DFT results

[DD-RSH-CAM with spin-orbit coupling] ZnSc2O4 (#62): calculated E_gap = 6.25 eV
[r2SCAN+SOC] Y2MnRuSi2 (P-4m2): ruthenium orbital moment m_orb for S ∥ a = -0.003 μ_B
[HSE06+SOC] Ag2CdSiTe2Se2 (C2): intrinsic conductivity normalised by the relaxation time τ at 600 K = 3.3e-05 ×10¹⁸ per Ω m s, intrinsic conductivity normalised by the relaxation time τ at 900 K = 0.0033 ×10¹⁸ per Ω m s
[r2SCAN+rVV10] RbSrHgBi (F-43m): first-neighbor distance r(Rb–Bi) = 3.58 Å, first-neighbor distance r(Rb–Hg) = 3.58 Å, first-neighbor distance r(Sr–Hg) = 3.58 Å
[r2SCAN+U] ZnMnTeO6 (#163), absolute temperature 600 K: cutoff frequency for 50% of the phonon heat transport in 100 nm grains = 91 1/cm, cutoff frequency for 90% of the phonon heat transport in 100 nm grains = 350 1/cm
[HSE] RuZn (P4/nmm): calculated E_gap = 0.00 eV
[r2SCAN+U] Li2CoSiO4 (Pna21): n-type DOS effective mass = 17 m0, effective density of states in the conduction band at 300 K = 1.8e+21 per cm³, energy separation to the next conduction band of the same spin = 0.00 eV, density-of-states mass m_d* for holes = 22 m0, N_v at 300 K = 2.6e+21 per cm³, spacing between the uppermost valence band and the next one of like spin = 0.00 eV
[r2SCAN shifted to the HSE06 gap] ZnPtO3 (#148): refractive index perpendicular to the c axis at 589 nm = 2.62, refractive index along the c axis at 589 nm = 2.51